Calculated properties

Calculations on single-layer molybdenum ditelluride in contact with yttrium(0001) with r2SCAN+rVV10 yield an unrelaxed W_sep of 1.76 J m-2, an out-of-plane spacing between the 2D layer and the electrode of 2.65 Å, a WF of the contact of 3.32 eV and a vacuum level shift on adding the 2D layer of 1.06 eV.
Calculations on single-layer bismuth selenide in contact with ruthenium(10-10) with r2SCAN+rVV10 (remark: the sheet didn't stay whole) yield an unrelaxed W_sep of 4.24 J m-2, an out-of-plane spacing between the 2D layer and the electrode of 1.67 Å, a WF of the contact of 4.88 eV and a vacuum level shift on adding the 2D layer of 0.271 eV.